Calculated properties

compound	symmetry	functional	energy gain of the best antiparallel spin arrangement over parallel alignment in the random phase approximation [meV per magnetic atom]
Fe<sub>8</sub>O<sub>9</sub>(OH)<sub>6</sub>	C2	derived from the RPA on the spins' coupling (on r2SCAN+U's orbitals)	183